Calculated properties

r²SCAN+SOC predicts that Lu6WS12 in R-3 (remark: doubtful) has an effective mass of electrons of 0.95 m_e. DFT (r2SCAN) gives K5SbO5 in C2 an effective mass of electrons of 0.49 m_e. r²SCAN+U predicts that Hg5CrO6 in C2/c has an effective mass of electrons of 0.41 m_e. DFT (r2SCAN) predicts that monoclinic Ag2K2PuS4 in C2/m has an effective mass of electrons of 7.10 m_e. hybrid DFT (HSE06) gives rhombohedral BiI6InNa2 in R3 ((0001) plane strained biaxially by +1%) (remark: doubtful: the k-points may have missed a band edge, or a crossing of bands) an effective mass of electrons of 0.82 m_e. DFT (r2SCAN) gives monoclinic FH3KO3P in P2_1/c an effective mass of electrons of 2.20 m_e. DFT (PBEsol) predicts that monoclinic BaO8P2Si in C2/m has an effective mass of electrons of 0.50 m_e. DFT (r2SCAN) gives cubic BiCuF6 in Fm-3m an effective mass of electrons of 4.30 m_e. DFT (r2SCAN) predicts that orthorhombic HgMg3S2Se2 in Pmm2 has an effective mass of electrons of 0.23 m_e. r²SCAN+rVV10 gives monoclinic ClI2Sc in C2/m an effective mass of electrons of 3.50 m_e. GLLB-SC predicts that CaZnBiH in P3m1 has an effective mass of electrons of 0.05 m_e. DFT (r2SCAN) gives monoclinic NbO7Si2Sr in C2 an effective mass of electrons of 6.00 m_e. r²SCAN+rVV10 gives tetragonal Ca4SrTe5 in I4/mmm an effective mass of electrons of 0.37 m_e. TASK predicts that monoclinic C3LuN6Sc in Cm has an effective mass of electrons of 1.08 m_e. DFT (r2SCAN) predicts that tetragonal Bi2BrO4Sm in P4/mmm has an effective mass of electrons of 0.28 m_e. DFT (r2SCAN) predicts that trigonal Al2CaGe2O8 in P-3 has an effective mass of electrons of 0.46 m_e. DFT (r2SCAN) gives trigonal MgO8S2Sr in P-3m1 an effective mass of electrons of 0.53 m_e. TM gives Li2MgCl4 in Cmmm (on the lattice of Li2MgBr4) an effective mass of electrons of 0.43 m_e. DFT (r2SCAN) predicts that triclinic BiNb4O16Sb3 in P1 (remark: doubtful) has an effective mass of electrons of 1.72 m_e. DFT (r2SCAN) gives trigonal CrO6PaPb in P312 an effective mass of electrons of 1.40 m_e. DFT (r2SCAN) predicts that monoclinic KLiNa2O6Rh2 in C2/m has an effective mass of electrons of 5.40 m_e. r²SCAN+SOC predicts that NaScSTe in Cc has an effective mass of electrons of 0.75 m_e. rev-vdW-DF2 gives monoclinic Ca2GaSe4 in P2_1/c an effective mass of electrons of 0.47 m_e. r²SCAN+rVV10 gives C12H11CdCl2N5O3 in P-1 an effective mass of electrons of 24.00 m_e.